Computed values

- KNaCoO3 (I4mm): r2SCAN+U unit cell volume 163.8 Å³, number of atoms in the cell 12, volume per atom 13.65 Å³
- FeCo3Pd (P-1): PBEsol unit cell volume (20 atoms) 230.9 Å³, volume per atom 11.54 Å³
- WAu3 (Pmmn): r²SCAN unit cell volume 135.1 Å³, number of formula units Z 2
- Cs2La2ZnCdS6 (Amm2): PBEsol unit cell volume 706.9 Å³, number of formula units Z 2
- indium monosulfide (Pnnm): PBE unit cell volume (Z = 4) 208.5 Å³, volume per atom 26.07 Å³
- Zr4Co2Cd2In3 (P2/m): r²SCAN unit cell volume (Z = 1) 221.8 Å³
- PbBrF (P4/nmm): PBE unit cell volume 147.3 Å³, number of formula units Z 2
- Na2AgSbS3 (P2_1/m): r²SCAN unit cell volume (14 atoms) 337.8 Å³
- HfPbCSn (P3m1): PBE unit cell volume 176.4 Å³, number of formula units Z 2
- Zr4Ta2Si5 (C2/m): PBEsol unit cell volume 421.0 Å³, number of formula units Z 2
- WMoCoAl (F-43m): r²SCAN unit cell volume 222.9 Å³, number of formula units Z 4
- TaV2Mn3 (P4/mmm): r²SCAN unit cell volume (6 atoms) 75.01 Å³, volume per atom 12.50 Å³
- NaTiW5Si12N24 (Pm): r2SCAN+rVV10 unit cell volume 481.2 Å³, number of atoms in the cell 43
- NbTiSi (Fmmm): PBEsol unit cell volume (Z = 8) 373.9 Å³
- AlB2-type chromium diboride: PBEsol unit cell volume 22.26 Å³, number of atoms in the cell 3
- Ga4Al4N7P (Cm): PBEsol unit cell volume 380.4 Å³, number of formula units Z 2